Within r²SCAN+rVV10, Sn3As2Se6 in P-3, trigonal is found to have an elastic stiffness C11 of 49.9 GPa, an elastic stiffness C12 of 32.4 GPa, an elastic stiffness C13 of 26.6 GPa, an elastic stiffness C33 of 48.4 GPa, an elastic stiffness C44 of 20.6 GPa and an elastic stiffness C14 of 8.3 GPa.